Calculated properties

[r2SCAN meta-GGA] HfMnAl [Amm2, orthorhombic]: Hf 5d partial density of states at the Fermi level per eV per Hf atom = 0.77, Mn 3d partial density of states at the Fermi level per eV per Mn atom = 0.64, Al 3p partial density of states at the Fermi level per eV per Al atom = 0.20
[r2SCAN meta-GGA] Ba7In4 [P-6m2, hexagonal]: Ba 5d partial density of states at the Fermi level per eV per Ba atom = 0.49, In 5s partial density of states at the Fermi level per eV per In atom = 0.009, In 5p partial density of states at the Fermi level per eV per In atom = 0.68
[r2SCAN meta-GGA] Zr5Al [Cmmm]: Zr 4d partial density of states at the Fermi level per eV per Zr atom = 1.18, Al 3p partial density of states at the Fermi level per eV per Al atom = 0.26
[r2SCAN meta-GGA] Cu4AuBi [F-43m, cubic]: Cu 3d partial density of states at the Fermi level per eV per Cu atom = 0.073, Au 5d partial density of states at the Fermi level per eV per Au atom = 0.068, Bi 6s partial density of states at the Fermi level per eV per Bi atom = 0.028, Bi 6p partial density of states at the Fermi level per eV per Bi atom = 0.36
[r2SCAN meta-GGA] VFe3Ni4 [I4/mmm]: V 3d partial density of states at the Fermi level per eV per V atom = 0.73, Fe 3d partial density of states at the Fermi level per eV per Fe atom = 0.47, Ni 3d partial density of states at the Fermi level per eV per Ni atom = 0.31
[r2SCAN meta-GGA] Y3Sc2Mg2 [Cmmm, orthorhombic]: Y 4d partial density of states at the Fermi level per eV per Y atom = 0.83, Sc 3d partial density of states at the Fermi level per eV per Sc atom = 0.61
[r2SCAN meta-GGA] HoSnGe [Cmcm]: Ho 5d partial density of states at the Fermi level per eV per Ho atom = 0.50, Sn 5s partial density of states at the Fermi level per eV per Sn atom = 0.035, Sn 5p partial density of states at the Fermi level per eV per Sn atom = 0.37, Ge 4s partial density of states at the Fermi level per eV per Ge atom = 0.024, Ge 4p partial density of states at the Fermi level per eV per Ge atom = 0.22
[r2SCAN meta-GGA] Cu11Ga3 [Amm2, orthorhombic]: Cu 3d partial density of states at the Fermi level per eV per Cu atom = 0.11, Ga 4s partial density of states at the Fermi level per eV per Ga atom = 0.11, Ga 4p partial density of states at the Fermi level per eV per Ga atom = 0.45
[r²SCAN+rVV10] La4BiSb2P [P2/m, monoclinic]: La 5d partial density of states at the Fermi level per eV per La atom = 0.057, La 4f partial density of states at the Fermi level per eV per La atom = 0.016, Bi 6s partial density of states at the Fermi level per eV per Bi atom = 0.00, Bi 6p partial density of states at the Fermi level per eV per Bi atom = 0.068, Sb 5s partial density of states at the Fermi level per eV per Sb atom = 0.00, Sb 5p partial density of states at the Fermi level per eV per Sb atom = 0.066
[r2SCAN meta-GGA] HoPd2Si2 [I4/mmm]: Ho 5d partial density of states at the Fermi level per eV per Ho atom = 0.57, Pd 4d partial density of states at the Fermi level per eV per Pd atom = 0.31, Si 3p partial density of states at the Fermi level per eV per Si atom = 0.32
[r2SCAN meta-GGA] Yb3Pd2Ga9 [Immm, orthorhombic]: Yb 5d partial density of states at the Fermi level per eV per Yb atom = 0.29, Yb 4f partial density of states at the Fermi level per eV per Yb atom = 1.59, Pd 4d partial density of states at the Fermi level per eV per Pd atom = 0.18, Ga 4s partial density of states at the Fermi level per eV per Ga atom = 0.020, Ga 4p partial density of states at the Fermi level per eV per Ga atom = 0.17
[r2SCAN meta-GGA] ScTaNi2Pt4 [Pmm2, orthorhombic]: Sc 3d partial density of states at the Fermi level per eV per Sc atom = 0.37, Ta 5d partial density of states at the Fermi level per eV per Ta atom = 0.51, Ni 3d partial density of states at the Fermi level per eV per Ni atom = 0.84, Pt 5d partial density of states at the Fermi level per eV per Pt atom = 0.25
[r2SCAN meta-GGA] Y3ScAs4 [Cmmm, orthorhombic]: Y 4d partial density of states at the Fermi level per eV per Y atom = 0.086, Sc 3d partial density of states at the Fermi level per eV per Sc atom = 0.093, As 4s partial density of states at the Fermi level per eV per As atom = 0.00, As 4p partial density of states at the Fermi level per eV per As atom = 0.069
[r2SCAN meta-GGA] Zr3RhGa3Ge2 [P-62m, hexagonal]: Zr 4d partial density of states at the Fermi level per eV per Zr atom = 1.14, Rh 4d partial density of states at the Fermi level per eV per Rh atom = 0.48, Ga 4s partial density of states at the Fermi level per eV per Ga atom = 0.045, Ga 4p partial density of states at the Fermi level per eV per Ga atom = 0.19, Ge 4s partial density of states at the Fermi level per eV per Ge atom = 0.020, Ge 4p partial density of states at the Fermi level per eV per Ge atom = 0.16
[r2SCAN meta-GGA] Y4Ru2Pd [R-3m, rhombohedral]: Y 4d partial density of states at the Fermi level per eV per Y atom = 0.45, Ru 4d partial density of states at the Fermi level per eV per Ru atom = 0.25, Pd 4d partial density of states at the Fermi level per eV per Pd atom = 0.10
[r2SCAN meta-GGA] Ag5SF5 [C2/m, monoclinic]: Ag 4d partial density of states at the Fermi level per eV per Ag atom = 0.47, S 3p partial density of states at the Fermi level per eV per S atom = 1.22, F 2p partial density of states at the Fermi level per eV per F atom = 0.18